Calculated properties

Crystal	Symmetry	Case	Theory	Remark	Result
InN	F-43m	Nd on In's site, in equilibrium with the phases into which the crystal would decompose	r2SCAN with HSE06 band edges	-	ΔEf(q = 0) with the Fermi energy at the VBM 0.83 eV
β-Cs₂I₄O₁₁	-	native cesium interstitial, in equilibrium with the host's decomposition products	r2SCAN with HSE06 band edges	further charges may be stable	ΔEf(q = +1) with the Fermi energy at the VBM 0.61 eV
zinc-blende GaSb	F-43m	Zn on Ga's site, in the growth that favours it most	r2SCAN+rVV10 with HSE06 band edges	-	ΔEf(q = 0) with the Fermi energy at the VBM 0.22 eV; ΔEf(q = -1) with the Fermi energy at the VBM 0.23 eV
Cd7ZnTe8	F-43m	Te vacancy, site 16e at 0.38 0.38 0.38, in the growth that favours it most	r2SCAN+rVV10 with HSE06 band edges	further charges may be stable	ΔEf(q = +2) with the Fermi energy at the VBM 0.30 eV; ΔEf(q = +1) with the Fermi energy at the VBM 1.50 eV; ΔEf(q = 0) with the Fermi energy at the VBM 1.77 eV
monoclinic C₆H₃Cl₂OTl	P2₁/c, No. 14	carbon vacancy, Wyckoff position 4e at (0.46, 0.19, 0.6), chemical potentials fixed by the host's decomposition products	r2SCAN+rVV10 with HSE06 band edges	further charges may be stable	ΔEf(q = +2) with the Fermi energy at the VBM 1.22 eV; ΔEf(q = +1) with the Fermi energy at the VBM 0.36 eV; ΔEf(q = 0) with the Fermi energy at the VBM 0.80 eV
monoclinic BiSr₄I₅	C2/m, No. 12	strontium-site lanthanum, Wyckoff position 4i (0.5, 0, 0.76), at the chemical potential limit that most favours the defect	r2SCAN+rVV10 with HSE06 band edges	further charges may be stable	ΔEf(q = +1) with the Fermi energy at the VBM -0.66 eV; ΔEf(q = -1) with the Fermi energy at the VBM 2.82 eV; ΔEf(q = -2) with the Fermi energy at the VBM 5.25 eV
orthorhombic AlGaSr₂Se₅	Cmc2₁, No. 36	selenium vacancy, Wyckoff site 4a, (x, y, z) = (0, 0.28, 0.02), atomic chemical potentials minimizing the defect formation energy	r2SCAN+rVV10 with HSE06 band edges	-	ΔEf(q = +2) with the Fermi energy at the VBM -0.82 eV; ΔEf(q = 0) with the Fermi energy at the VBM 2.68 eV
cubic ordered In₀.₈₇₅Al₀.₁₂₅As	F4̄3m, No. 216	arsenic-site oxygen, at (0.88, 0.88, 0.88), Wyckoff 16e, for the growth condition that minimizes the defect's E_f	r2SCAN+rVV10 with HSE06 band edges	further charges may be stable	ΔEf(q = +1) with the Fermi energy at the VBM 2.92 eV; ΔEf(q = 0) with the Fermi energy at the VBM 3.61 eV